Task: estimate the HSE06 with spin–orbit coupling result for the interface of Ge with GaAs, (110) orientation, at the in-plane lattice constant of Ge (remark: this method failed a lab check: barrier for electrons).
Answer: electron barrier from the first layer into the second 0.00791 eV
Experimentally, the interface of GaAs with Ge has a conduction band offset of 0.15 eV (in size, p-Ge on n- or p-GaAs, current-voltage).

Task: estimate the HSE06 with spin–orbit coupling result for the interface of Ge with AlAsP (31.25% P), (110) orientation, at the in-plane lattice constant of ZnSe (remark: this method failed a lab check: barrier for electrons).
Answer: electron barrier from the first layer into the second -0.092 eV